Calculated properties

[DFT-r2SCAN] MgAl (P4/mmm): shear modulus = 36.9 GPa, Young's modulus E = 92.0 GPa, Poisson's ratio = 0.25, theoretical density = 2.26 g/cm³, bulk modulus B = 60.3 GPa, A_U = 0.04